First-principles data

## amorphous Sn51In49 oxide
r2SCAN meta-GGA results
remark: a learned potential made the glass
ε_s: 15.084

## amorphous Al72Si22Ba6 oxide
r2SCAN meta-GGA results
remark: a learned potential made the glass
ε_s: 7.523

## amorphous Al44Hf34Zr12Si10 oxide
r2SCAN meta-GGA results
remark: a learned potential made the glass
ε_s: 13.7

## amorphous SiZrOx (Si:Zr = 87:13)
r2SCAN meta-GGA results
remark: a learned potential made the glass
ε_s: 4.670

## amorphous Al₀.₈₂Si₀.₁₈Ox
r2SCAN meta-GGA results
remark: a learned potential made the glass
ε_s: 7.596

## amorphous Te₀.₄As₀.₃₈Ge₀.₂₂
r2SCAN meta-GGA results
remark: a learned potential made the glass
ε_s: 21.259

## amorphous S₀.₆₆Sb₀.₂₆Ge₀.₀₈
r2SCAN meta-GGA results
remark: a learned potential made the glass
ε_s: 13.531